Simulation summary

Q: What does N12 give for Ga-site Ni (Ni_Ga) in wurtz-stannite AgCd2GaS4 (1 in 4)?
A: The cell spin magnetic moment is 2.999 Bohr magnetons and the maximum site-projected spin moment is 1.323 Bohr magnetons.

Q: What does r²SCAN give for ordered Ta0.25Nb0.75Mo (space group Pmmm)?
A: The elastic constant C44 is 123 GPa, the elastic constant C55 is 57.7 GPa and the elastic constant C66 is 58.1 GPa.

Q: What does r²SCAN give for a (001) slab of MnPt4Zn3 (space group I4/mmm) (outermost layer a half layer of Zn, subsurface 2 Pt)?
A: The perpendicular relaxation of the outermost zinc atoms away from the slab's central plane is -0.31 Å.

Task: estimate the PET-MAD-S 1.6 (machine-learned potential) result for Al3Zr2 (space group Fdd2) (-3% biaxial strain in the (001) plane).
Answer: strain energy per atom 24.68 meV atom⁻¹ and mean in-plane stress (negative in compression) -7.399 GPa

Task: estimate the r2SCAN+rVV10 result for tetragonal Y2BiO2(001)/orthorhombic Ni3B(010).
Answer: ideal work of separation 3.12 J/m^2, closest atomic contact across the interface 2.56 Å and V_CPD -0.91 eV

Task: estimate the r²SCAN result for double perovskite Ba2O6OsSc.
Answer: electron DOS effective mass 1.5 mₑ, conduction band effective density of states N_c at room temperature 4.7e+19 cm⁻³, energy separation to the next conduction band of the same spin 0.70 eV, effective mass (holes) 2.0 mₑ, m*_DOS,h 3.2 mₑ and effective density of states for holes at room temperature 1.4e+20 cm⁻³

Task: estimate the r2SCAN+U result for a (10-14) slab of Ba2NiO6Te (space group R-3m) (outermost layer a half layer of Ba, subsurface O).
Answer: local magnetic moment of the topmost Ni atoms 1.53 Bohr magnetons

Q: What does r²SCAN give for AgAl3Ca3 (space group C2/m)?
A: The bandwidth of hyperbolic dispersion is 0.00 eV and the mean interband ε″ (800–2500 nm) is 33.

Q: What does SG4 give for B2Ga2LuY3 (space group Cm)?
A: The volume is 19.2 Å³/atom.

Task: estimate the r²SCAN result for a neutral Zr vacancy (next to 7 Cu) in Zr4CoCu3 (space group Pmm2) (32-atom cell).
Answer: mean outward NN displacement Δr around the defect -0.085 Å and displacement d_max of the most displaced host atom 0.138 Å

Q: What does TM give for RbTlSc2S4 (space group P-6m2)?
A: The volume is 23.3 Å³/atom.

Task: estimate the r2SCAN shifted to the HSE06 gap result for CsTm2Cu3Se5 (space group Cmcm) (remark: 4f levels left out).
Answer: calculated offset of the absorption onset above the band gap 0.29 eV, E_onset (direct absorption, α = 10/μm) 2.84 eV, direct optical absorption coefficient α at λ = 589 nm 0.00 per μm and η_max of an ideal 0.5 μm thick solar cell (direct transitions only) 12.6 %